Simulation summary

When rhombohedral Cs₃PS₃ [R3m] is calculated with MACE-MPA-0 (machine-learned potential), the unit cell volume (hexagonal axes, Z = 3) is 754.3 Å³ and the volume per atom is 35.92 Å³.
We ran r²SCAN+rVV10 on monoclinic CrTi₂Te₄ [C2/m] and found that its volume of the conventional unit cell (Z = 2) is 347.5 Å³.
When diamond cubic Si [Fd-3m] is calculated with DFT-PBEsol, the unit cell volume (8 atoms) is 161.0 Å³.
When fluorite TiO2 [Fm-3m] is calculated with LAK, the unit cell volume is 113.3 Å³, the number of atoms in the cell is 12 and the volume per atom is 9.441 Å³.
When orthorhombic BiReO₄ [Cmcm] is calculated with DFT (r2SCAN), the unit-cell volume (Z = 4) is 319.2 Å³.
When orthorhombic BaSc₂HfO₆ [Pmc2₁] is calculated with DFT-PBEsol, the unit cell volume is 249.6 Å³ and the number of atoms in the cell is 20.
We ran r²SCAN+U on cubic K₂PuHfO₆ [Fm3̄m] and found that its unit cell volume is 572.0 Å³, its number of atoms in the cell is 40 and its volume per atom is 14.30 Å³.
We ran HSE06+D3(BJ) on hexagonal LuHBr₂ [P6₃/mmc] and found that its cell volume V (8 atoms) is 161.8 Å³ and its volume per atom is 20.23 Å³.
When rhombohedral Zr₇Co₆ [R3̄m] is calculated with DFT-PBE, the unit cell volume (hexagonal axes) is 636.3 Å³ and the number of atoms in the cell is 39.
When orthorhombic Y₂O₃ [Pbcn] is calculated with DFT-PBEsol, the unit cell volume (20 atoms) is 276.7 Å³ and the volume per atom is 13.83 Å³.
When orthorhombic In₅As₂Sb₃ [Imm2] is calculated with PET-OMat-S (machine-learned potential), the conventional cell volume is 673.0 Å³, the number of formula units Z is 2 and the volume per atom is 33.65 Å³.
When orthorhombic AgAlO₂ [Pna2₁] is calculated with hybrid DFT (HSE06), the unit-cell volume is 205.6 Å³ and the number of formula units Z is 4.
When face-centered cubic Au is calculated with WC, the unit cell volume (4 atoms) is 68.40 Å³.
When rhombohedral KAlS₂ [R3̄m] is calculated with PET-OMAD-S (machine-learned potential), the unit cell volume (hexagonal axes) is 241.0 Å³ and the number of formula units Z is 3.
When rhombohedral Li₂TaVO₆ [R3] is calculated with DFT-PBE, the cell volume V (hexagonal axes) is 308.2 Å³, the number of formula units Z is 3 and the volume per atom is 10.27 Å³.
We ran r²SCAN+rVV10 on hexagonal Sc₆BeTe₂ [P6̄2m] and found that its conventional cell volume is 194.1 Å³ and its number of formula units Z is 1.